Task: estimate the LDA+U result for monoclinic VNbTa$_{2}$O$_{10}$ (space group #6).
Answer: unit-cell volume (Z = 1) 160.4 Å³ and volume per atom 11.45 Å³

Q: What does HSEsol give for Cs2GaH3 (space group Cmcm)?
A: The unit-cell volume is 603.1 Å³ and the number of formula units Z is 4.

Q: What does r2SCAN give for trigonal MnCuLiSe$_{2}$ (space group #156)?
A: The unit-cell volume is 94.85 Å³, the number of atoms in the cell is 5 and the volume per atom is 18.97 Å³.

Task: estimate the r2SCAN result for cubic AlTiSr$_{2}$O$_{6}$ (space group #225).
Answer: unit-cell volume (40 atoms) 457.0 Å³

Task: estimate the r2SCAN result for tetragonal Ru$_{5}$WSi$_{4}$ (space group #123).
Answer: unit-cell volume 127.8 Å³, number of atoms in the cell 10 and volume per atom 12.78 Å³

Task: estimate the LDA result for NbWO5 (space group I4mm).
Answer: unit-cell volume (Z = 2) 252.2 Å³

Q: What does rev-vdW-DF2 give for trigonal ReWSe$_{3}$Te (space group #156)?
A: The unit-cell volume is 131.3 Å³ and the number of atoms in the cell is 6.

Task: estimate the r2SCAN result for cubic InPdCoZr (space group #216).
Answer: unit-cell volume 271.0 Å³ and number of atoms in the cell 16

Task: estimate the PBE result for tetragonal Cu$_{4}$Nb$_{5}$Si$_{4}$ (space group #87).
Answer: unit-cell volume (Z = 2) 378.3 Å³ and volume per atom 14.55 Å³

Q: What does PET-MAD-S 1.6+D3(BJ) (machine-learned potential) give for orthorhombic SnAg$_{2}$MgTe$_{4}$ (space group #40)?
A: The unit-cell volume (Z = 4) is 1056 Å³.

Task: estimate the HSEsol result for Hg7Zn24SiSe32 (space group Cm).
Answer: unit-cell volume (128 atoms) 3035 Å³

Task: estimate the PBEsol result for chalcopyrite copper indium diselenide (space group #122).
Answer: unit-cell volume (16 atoms) 386.1 Å³

Task: estimate the r²SCAN+D3(BJ)-ATM result for Sc2AsTe (space group P63/mmc).
Answer: unit-cell volume (8 atoms) 180.2 Å³

Task: estimate the r2SCAN result for tetragonal Sn$_{2}$Mg$_{2}$ScLi (space group #115).
Answer: unit-cell volume 153.6 Å³ and number of formula units Z 1

Q: What does HISS give for orthorhombic GaIr (space group #62)?
A: The unit-cell volume is 116.7 Å³ and the number of formula units Z is 4.

Q: What does r2SCAN give for orthorhombic IrRh$_{4}$La$_{2}$B$_{4}$ (space group #69)?
A: The unit-cell volume (Z = 4) is 627.9 Å³.

Q: What does HSE06 give for rhombohedral Lu$_{2}$GeSe (space group #166)?
A: The unit-cell volume (hexagonal axes, 12 atoms) is 284.4 Å³ and the volume per atom is 23.70 Å³.

Task: estimate the rVV10 result for tetragonal osmium(VIII) oxide (OsO$_{4}$) (space group #121).
Answer: unit-cell volume 156.2 Å³, number of atoms in the cell 10 and volume per atom 15.62 Å³

Task: estimate the r²SCAN+D3(BJ) result for Nb2TeSe5 (space group Pm).
Answer: unit-cell volume 177.6 Å³ and number of formula units Z 1

Task: estimate the r2SCAN result for monoclinic Fe$_{2}$HfLa (space group #11).
Answer: unit-cell volume (40 atoms) 798.4 Å³

Q: What does PBEsol give for tetragonal yttrium orthovanadate (YVO$_{4}$) (space group #125)?
A: The unit-cell volume is 137.9 Å³ and the number of formula units Z is 2.

Q: What does PBE give for orthorhombic Co$_{3}$RuSi$_{8}$ (space group #65)?
A: The unit-cell volume (24 atoms) is 321.5 Å³ and the volume per atom is 13.40 Å³.

Q: What does PBEsol give for monoclinic ScGaO$_{3}$ (space group #8)?
A: The unit-cell volume is 233.3 Å³ and the number of formula units Z is 4.

Q: What does r²SCAN+rVV10 give for LaRuF7 (space group P-1)?
A: The unit-cell volume is 243.7 Å³ and the number of atoms in the cell is 18.